Calculated properties

compound & symmetry & case & theory & surface energy σ [J m-2] \\
\hline
Co5Ga6 & Immm & (011) surface plane, terminated by Ga over Co and Ga & r²SCAN & 1.7 \\